{"compound": "KCN", "space_group": "Imm2", "method": "HSE06", "calculated band gap [eV]": 7.22}
{"compound": "NaMgAs", "space_group": "P4/nmm", "system": "-2% biaxial strain in the (001) plane", "method": "PBEsol", "strain along the (001) plane normal [%]": 1.171}
{"compound": "galena (PbS)", "space_group": "Fm-3m", "system": "(001) face, 9.0 Å film", "method": "HSE06@PBE", "surface electron affinity [eV]": 3.40, "experiment": "PbS (Fm-3m): surface electron affinity = 4.6 eV (300 K)"}
{"compound": "rutile TiO2", "space_group": "P42/mnm", "system": "+1% uniaxial strain along [100]", "method": "PBEsol", "relative permittivity εr (electronic contribution, averaged over directions)": 7.951, "orientationally averaged refractive index in the long-wavelength limit": 2.820, "experiment": "unstrained TiO2 (rutile, P42/mnm): electronic permittivity = 7.37 (weighted mean over directions), refractive index = 2.7 (pigment)"}
{"compound": "B4 Lu1 Re1", "space_group": "Cmmm", "method": "r²SCAN", "crystal density [g/cm³]": 11.15, "decomposition energy ΔEd (compound minus competing phases) [meV/atom]": 34, "cohesion energy [eV atom⁻¹]": 6.69, "density of states at the Fermi level [per eV per atom]": 0.30}
{"compound": "Ce1 In1 Pd2", "space_group": "P63/mmc", "method": "PBE", "crystal density [g/cm³]": 9.04, "decomposition energy ΔEd (compound minus competing phases) [meV/atom]": 13, "cohesion energy [eV atom⁻¹]": 4.24, "density of states at the Fermi level [per eV per atom]": 1.98}
{"compound": "Ni1 Pu1", "space_group": "Cmcm", "method": "r²SCAN", "V/N [Å3/atom]": 19.6}
{"compound": "CsPdPb", "space_group": "P42/mmc", "method": "r²SCAN", "enthalpy of formation [eV atom⁻¹]": -0.25}